Calculated properties

Calculations on Sr3AlO (Pm-3m) with r2SCAN yield a conventional cell volume of 138.0 Å³ and a number of formula units Z of 1.
Calculations on NiNbMo2 (Fm-3m) with PBE yield a conventional cell volume of 243.3 Å³ and a number of formula units Z of 4.
With PBE, we obtain for ordered Sn0.25Si0.75 (P3m1) a conventional cell volume (4 atoms) of 95.71 Å³.
With PET-MAD-S 1.6 (machine-learned potential), we obtain for Sc3ZnIn2 (P4/mmm) a conventional cell volume (6 atoms) of 126.4 Å³.
With HSE06, we obtain for AgCu2Al2 (Cm) a conventional cell volume of 141.8 Å³ and a number of atoms in the cell of 10.
With MACE-MPA-0 (machine-learned potential), we obtain for TiNbO4 (P-421m) a conventional cell volume of 138.3 Å³ and a number of atoms in the cell of 12.
Calculations on RuCuNi (I4mm) with PET-OMat-S (machine-learned potential) yield a conventional cell volume of 73.35 Å³, a number of formula units Z of 2 and a volume per atom of 12.23 Å³.
With r²SCAN+U, we obtain for LiFeVO4F (P-1) a conventional cell volume of 191.4 Å³ and a number of atoms in the cell of 16.
With HISS, we obtain for ordered Cd0.2Zn0.8Te (R3m) a conventional cell volume (hexagonal axes) of 890.6 Å³ and a number of atoms in the cell of 30.
Calculations on CaNiRuGe2 (I-4m2) with PBEsol yield a conventional cell volume (Z = 2) of 168.0 Å³ and a volume per atom of 16.80 Å³.
Calculations on PbSi3CGe3 (R3m) with r2SCAN yield a conventional cell volume (hexagonal axes, 24 atoms) of 481.4 Å³ and a volume per atom of 20.06 Å³.
With PBEsol, we obtain for Zn2SnSiAs3P (P1) a conventional cell volume of 179.1 Å³ and a number of formula units Z of 1.
With PBE, we obtain for GaInO3 (R-3) a conventional cell volume (hexagonal axes, Z = 6) of 348.8 Å³.
With BEEF-vdW, we obtain for PdNi3B2 (Fmm2) a conventional cell volume of 233.6 Å³, a number of atoms in the cell of 24 and a volume per atom of 9.735 Å³.
With r²SCAN+rVV10, we obtain for InSbSe2 (R-3m) a conventional cell volume (hexagonal axes, 12 atoms) of 319.8 Å³ and a volume per atom of 26.65 Å³.
Calculations on ZrSiO4 (Pmn21) with SevenNet-0 (machine-learned potential) yield a conventional cell volume (Z = 2) of 137.3 Å³.
Calculations on C30H20 (P-1) with LDA yield a conventional cell volume of 906.0 Å³ and a number of atoms in the cell of 100.
With r2SCAN, we obtain for BiTi8O7 (Cmmm) a conventional cell volume of 397.1 Å³ and a number of atoms in the cell of 32.
Calculations on beta-Li2TiO3 with r²SCAN+U yield a conventional cell volume (48 atoms) of 423.8 Å³.
With PBE, we obtain for SnGe (P63/mmc) a conventional cell volume of 100.1 Å³ and a number of formula units Z of 2.
With PET-OMat-S (machine-learned potential), we obtain for ReCu4In (F-43m) a conventional cell volume of 327.8 Å³ and a number of atoms in the cell of 24.
With r2SCAN, we obtain for TiRhAl (P63/mmc) a conventional cell volume of 88.08 Å³ and a number of atoms in the cell of 6.
With PBEsol, we obtain for alpha-MgSO4 a conventional cell volume of 282.5 Å³ and a number of formula units Z of 4.
Calculations on ordered CuAlSe1.5S0.5 (C2) with PBEsol yield a conventional cell volume of 326.5 Å³ and a number of atoms in the cell of 16.
Calculations on ScAg2 (I4/mmm) with PET-OMAD-S (machine-learned potential) yield a conventional cell volume of 107.9 Å³ and a number of atoms in the cell of 6.
Calculations on BePbS2 (P4/mmm) with PBE yield a conventional cell volume (4 atoms) of 84.02 Å³ and a volume per atom of 21.01 Å³.
Calculations on AlIn2N3 (P-3m1) with LDA yield a conventional cell volume of 65.37 Å³ and a number of atoms in the cell of 6.
With r²SCAN+rVV10, we obtain for CuTe2Br (P21/c) a conventional cell volume (16 atoms) of 461.3 Å³.
With LDA, we obtain for H4NF-I a conventional cell volume of 114.9 Å³ and a number of formula units Z of 2.
Calculations on BeHg2SSe2 (Cmc21) with mBEEF yield a conventional cell volume (Z = 4) of 560.7 Å³ and a volume per atom of 23.36 Å³.
Calculations on AsTe5 (Cmmm) with r²SCAN+rVV10 yield a conventional cell volume of 362.2 Å³ and a number of formula units Z of 2.
Calculations on In2S2Te (I41md) with TPSS yield a conventional cell volume of 666.0 Å³ and a number of atoms in the cell of 20.